Calculated properties

- 2H-CuInO2 (P63/mmc), (10-10) surface, ending in CuO2 over 2 In: r2SCAN mean tensile surface stress (τ11 + τ22)/2 1.3 N/m
- ZrTiN2 (R-3m), (0001) surface, ending in half a plane of Zr over N: r2SCAN mean tensile surface stress (τ11 + τ22)/2 2.5 N/m